Crystal & Space group & Method & Result \\
\hline
tetragonal Rb2VF5 & P4/mmm, no. 123 & r²SCAN+U & energy above hull (E_hull) 0.0 meV/atom; crystallographic density D_x 3.46 g cm⁻³ \\
RbGdMgTe3 & Cmcm & r²SCAN+rVV10 & energy above hull (E_hull) 9 meV/atom; cohesive energy 3.83 eV per atom; crystallographic density D_x 5.04 g cm⁻³; formation enthalpy with spin-orbit coupling -1.416 eV per atom \\